Computed values

With LDA, we obtain for Sc₂SeTe₂ in No. 166 a unit-cell volume (hexagonal axes, 15 atoms) of 380.7 Å³ and a volume per atom of 25.38 Å³.
Calculations on Cs₂HfSe₃ in No. 63 with HSE06 yield a unit-cell volume of 912.1 Å³ and a number of formula units Z of 4.